[r²SCAN] Mg₄MoRh₅ (#123): Bader volume averaged over Mg sites = 5.1 Å^3, Bader volume averaged over Mo sites = 13.9 Å^3, Bader volume averaged over Rh sites = 22.4 Å^3
[r²SCAN] CaCoRuB₂ (#119): reflectance dip wavelength = 440 nm, minimum reflectance of the dip = 31 %
[r2SCANh] CaGaP (#62): volume per atom = 22 Å3/atom
[PBEsol] SrBi₂ZrO₆ (#146), at 8 GPa: lowest q = 0 optical phonon frequency ν_opt (minus sign if imaginary) = 102.5 cm⁻¹, orientationally averaged electronic relative permittivity εr,∞ = 5.975, long-wavelength index of refraction (isotropic average) = 2.444, refractive index difference ne − no = -0.111
[r²SCAN] Zr2Ni2Sn (P42/mnm), (100) surface, 10.5 Å film: average nearest-neighbor distance ⟨dNN⟩ = 2.585 Å, distance between the top and bottom atomic planes of the slab = 9.285 Å, minimum interatomic distance = 2.461 Å
[LDA] PtTe2O8 (C2/m) (remark: doubtful: it includes the strain energy of another functional's geometry): heat of formation = -0.6 eV atom⁻¹
[r²SCAN] ScNi2Sb (P63/mmc): intensity reflection coefficient at 450 nm = 40 %, intensity reflection coefficient at 550 nm = 42 %, intensity reflection coefficient at 633 nm = 45 %, intensity reflection coefficient at 650 nm = 48 %
[HSE06 + SOC] HgCdSe₂ (#8), conduction-band electrons: peak thermoelectric power factor per relaxation time at room temperature = 0.88 ×10¹⁰ W/(m K² s), peak thermoelectric power factor per relaxation time at 600 K = 2.5 ×10¹⁰ W/(m K² s), peak thermoelectric power factor per relaxation time at 900 K = 4.6 ×10¹⁰ W/(m K² s)
[r2SCAN and r2SCAN+rVV10] MgCdTe₂ (#6) (remark: signs depend on the cell's orientation): Pockels coefficient r33 = -4.12 pm/V, Pockels coefficient r62 = -2.41 pm/V, Pockels coefficient r21 = -2.22 pm/V, Pockels coefficient r42 = 2.07 pm/V, Pockels coefficient r23 = 1.95 pm/V, Pockels coefficient r11 = 1.03 pm/V
[r2SCAN with HSE06 band edges] WO₃ (#113), Li interstitial (Liᵢ) (remark: The perfect crystal gains by a distortion that a defect or a carrier set off in another calculation, so it is probably unstable at 0 K, and these numbers are for the undistorted form): Ec − ε(+1/0) = 0.01 eV
[r2SCAN with HSE06's shift] amorphous 71SnO₂–29GeO₂ (mol%) (remark: a learned potential made the glass): calculated Tauc gap = 2.48 eV, refractive index at 633 nm = 1.989
[r2SCAN + SOC] Pb2O(OH)I (C2/m), electrons: Seebeck coefficient at 900 K and a carrier concentration of 1e+18 cm⁻³ = -651 μV/K, Seebeck coefficient at 900 K and a carrier concentration of 1e+19 cm⁻³ = -454 μV/K, Seebeck coefficient at 900 K and a carrier concentration of 1e+20 cm⁻³ = -264 μV/K, Seebeck coefficient at 900 K and a carrier concentration of 1e+21 cm⁻³ = -105 μV/K
[r2SCAN+rVV10] SrMg(100) covered by NiSi(111): work per unit area to separate the interface into two free surfaces = 2.53 J/m^2, shortest interatomic distance across the interface = 2.42 Å, contact potential difference Φ(NiSi) − Φ(SrMg) = 1.23 eV
[SCAN] 1T-WSe2 (P-3m1): DOS within ~0.2 eV of EF = 0.412 states/eV per atom, average vF = 4.097 10⁵ m/s
[r2SCAN+D3(BJ)] VSn₂S₆ (#148), on the lattice of ZrSn2S6: lowest q = 0 optical phonon frequency ν_opt (minus sign if imaginary) = -153.9 cm⁻¹
[r2SCAN+rVV10] C6H14Ge3N2O6 (P21212): heat of formation = -0.7 eV atom⁻¹
[HSE06] FrK₂Ag₃Sb₂ (#166): calculated smallest direct gap = 1.58 eV, calculated Eg^SOC = 1.40 eV, calculated direct band gap with SOC = 1.40 eV
[r²SCAN] zinc blende GeSi: volume per atom = 21 Å3/atom
[r2SCAN+rVV10] AgP₁₅ (#2): energy above the convex hull = 6 meV atom⁻¹, cohesion energy = 3.53 eV atom⁻¹, D_calc = 2.93 g/cc
[HSE06] Hf₂Ti₂C (#164), on the lattice of Hf2Ti2O: lowest q = 0 optical phonon frequency ν_opt (minus sign if imaginary) = 90.50 cm⁻¹
[PBEsol+U] Mg₃ZnV₂O₈ (#166), +2.4% uniaxial strain along [0001]: largest local spin magnetic moment μ_spin = 1.156 Bohr magnetons
[r²SCAN] CaHfZr₂N₄ (#74): average net Bader charge per Ca atom = 1.36 e, average net Bader charge per Hf atom = 2.17 e, average net Bader charge per Zr atom = 2.09 e, average net Bader charge per N atom = -1.93 e
[optB86b-vdW] Fe₂Pt₂Al (#12): DOS within ~0.4 eV of EF = 0.784 states/eV per atom, spin polarization P close to the Fermi level = -43.56 %, largest local spin magnetic moment μ_spin = 2.572 Bohr magnetons
[r2SCAN + SOC] ZnSn2O5 (Cmcm): undoped electrical conductivity over relaxation time along the a axis at 900 K = 0.00042 ×10¹⁸ per Ω m s, σb/τ (undoped, 900 K) = 0.00042 ×10¹⁸ per Ω m s, ratio of c-axis electrical conductivity to relaxation time at 900 K without doping = 0.00067 ×10¹⁸ per Ω m s
[r²SCAN] Y4Ru3Rh (Pmmm): partial DOS of Y 4d states at EF per eV and Y atom = 0.37, partial DOS of Ru 4d states at EF per eV and Ru atom = 0.55, partial DOS of Rh 4d states at EF per eV and Rh atom = 0.34
[r²SCAN] CePN3 (Cmcm): energy above the convex hull = 0.0 meV atom⁻¹, cohesion energy = 5.64 eV atom⁻¹, D_calc = 5.37 g/cc
[r2SCAN + SOC] LaIrGe₃ (#107), hole carriers (remark: The undoped crystal's own electrons and holes change the coefficient by 10 μV/K or more up to 10²¹ per cm³ at 300 K, up to 10²¹ at 600 K and up to 10²¹ at 900 K, and the second set's often at heavier doping and lower temperature too. Those values hang on the overlap, and on giving electrons and holes the same relaxation time. HSE06 gives these bands no gap): peak thermoelectric power factor per relaxation time at room temperature = 0.19 ×10¹⁰ W/(m K² s), peak thermoelectric power factor per relaxation time at 600 K = 0.54 ×10¹⁰ W/(m K² s), peak thermoelectric power factor per relaxation time at 900 K = 0.83 ×10¹⁰ W/(m K² s)
[PET-OMat-S (machine-learned potential)] PtNi₃Ge₂ (#99): heat of formation = -0.3 eV atom⁻¹
[r²SCAN] YAuZn₃ (#63): number of electrons in occupied 4d states per Y atom = 2.4, barycentre of the filled part of the Y 4d band referenced to the Fermi energy = -2.37 eV, number of electrons in occupied 5d states per Au atom = 9.7, barycentre of the filled part of the Au 5d band referenced to the Fermi energy = -5.21 eV, number of electrons in occupied 3d states per Zn atom = 10, barycentre of the filled part of the Zn 3d band referenced to the Fermi energy = -7.52 eV
[r²SCAN] HoOsB2 (Pnma): asymmetry parameter η of the B EFG tensor = 0.94, magnitude of CQ(B) = 0.357 MHz, frequency of the uppermost B NQR line = 0.203 MHz
[r2SCAN+rVV10] (O2)RhF6 (P-1): elastic stiffness constant C45 = 0.3 GPa
[r²SCAN] BaPt2Cd4 (P42/mnm): N(EF) = 0.33 per eV per atom